Computed values

Q: What does r²SCAN give for Fe4CoPt3 (space group I4/mmm, #139)?
A: The interband ε2 (0.5 eV) is 38, the interband ε2 (0.75 eV) is 29, the interband ε2 (1 eV) is 21, the interband ε2 (1.25 eV) is 22, the interband ε2 (1.5 eV) is 25 and the interband ε2 (2 eV) is 25.

Q: What does r²SCAN+rVV10 give for Hg2SnS2Br2 (space group P21/c, #14)?
A: The shear modulus is 9.2 GPa, the Young's modulus is 24.5 GPa, the Poisson ratio is 0.33, the density is 6.34 g/cm³, the hydrostatic bulk modulus is 23.6 GPa and the universal anisotropy index is 0.67.

Q: What does r²SCAN+rVV10 with HSE06 band edges give for substitutional In on the Sn site in Sn5(BF4)F9 (space group P21/c, #14) (site 4e at 0.38 0.16 1.0)?
A: The transition level above valence band (+1/-1) is 1.95 eV and the transition level below conduction band (+1/-1) is 2.98 eV.

Task: estimate the r²SCAN result for a random alloy of LaLu0.25Sc0.75O3 (space group Pnma, #62).
Answer: mixing energy 5.7 meV/atom, interaction parameter 0.151 eV per shared site, density 6.43 g/cm³ and volume above Vegard's law 0.1 %

Task: estimate the r²SCAN result for La2FeCuN (space group P4/mmm, #123).
Answer: field gradient Vzz (Cu) 0.78 ×10²¹ V/m², field gradient's asymmetry (Cu) 0.00, quadrupole coupling size (Cu) 4.15 MHz, highest NQR line (Cu) 2.07 MHz, field gradient Vzz (N) -0.64 ×10²¹ V/m² and field gradient's asymmetry (N) 0.00

Task: estimate the vdW-DF2 result for AgCuAl2Se4 (space group I-4) (remark: without LO-TO splitting).
Answer: highest zone-center phonon frequency 327 cm-1

Task: estimate the r²SCAN+rVV10 result for RbLi2YBr6 (space group R3, #146).
Answer: field gradient Vzz (Rb) 3.12 ×10²¹ V/m², field gradient's asymmetry (Rb) 0.00, quadrupole coupling size (Rb) 10.1 MHz, highest NQR line (Rb) 5.03 MHz, field gradient Vzz (Y) 0.34 ×10²¹ V/m² and field gradient's asymmetry (Y) 0.00

Task: estimate the r²SCAN result for Li2GeO3 (space group Cmc21, #36).
Answer: powder d 0.36 pm/V, largest d with pump and harmonic polarised alike 0.60 pm/V and Miller ratio 0.056 pm/V

Task: estimate the r²SCAN+rVV10 result for Rb2AsBr5 (space group I4mm, #107).
Answer: electrons per atom (filled shells, Rb 4p) 6.0, band centre from the valence band top (filled shells, Rb 4p) -9.64 eV, electrons per atom (filled shells, As 4s) 1.9, band centre from the valence band top (filled shells, As 4s) -9.60 eV, electrons per atom (filled shells, As 4p) 2.5 and electrons per atom (filled shells, Br 4p) 5.4

Task: estimate the SG4 result for Nb5C4N (space group R-3m, #166) (at 2.5 GPa).
Answer: volume 10.8 Å³/atom

Task: estimate the r²SCAN result for Ba2TmReO6 (space group Fm-3m, #225).
Answer: highest NQR line (O) 0.472 MHz

Q: What does r²SCAN+SOC give for electrons in HoCuPb (space group P63mc, #186) (remark: The undoped crystal's own electrons and holes change the coefficient by 10 μV/K or more up to 10²¹ per cm³ at 300 K, up to 10²¹ at 600 K and up to 10²¹ at 900 K, and the second set's often at heavier doping and lower temperature too. Those values hang on the overlap, and on giving electrons and holes the same relaxation time. r2SCAN can close a real gap. In the DFT code and without spin-orbit coupling, HSE06 gives these bands no gap)?
A: The highest power factor over relaxation time (300 K) is 2.0 ×10¹⁰ W/(m K² s), the highest power factor over relaxation time (600 K) is 8.0 ×10¹⁰ W/(m K² s) and the highest power factor over relaxation time (900 K) is 16 ×10¹⁰ W/(m K² s).

Task: estimate the PBEsol result for a sheet of Mg2Al2S2Se3.
Answer: electron affinity 3.24 eV

Q: What does r²SCAN+U give for MgCdCr4O8 (space group F-43m, #216)?
A: The energy above hull is 12 meV/atom and the density is 5.13 g/cm³.

Task: estimate the r²SCAN shifted to the HSE06 gap result for ScInSeS (space group R3m, #160).
Answer: computed onset above band gap 1.64 eV, onset of direct absorption at 10 per μm 2.60 eV, direct absorption at 589 nm 0.00 per μm and efficiency of an ideal solar cell 0.5 μm thick by direct absorption 3.4 %

Q: What does r²SCAN give for Nb3S5 (space group P1, #1)?
A: The plasma frequency is 0.50 eV, the rms Fermi velocity is 1.52 ×10⁵ m/s, the resistivity times mean free path is 357 ×10⁻¹⁶ Ω m², the lowest plasma frequency is 0.32 eV, the highest plasma frequency is 0.60 eV and the resistivity times mean free path along best axis is 257 ×10⁻¹⁶ Ω m².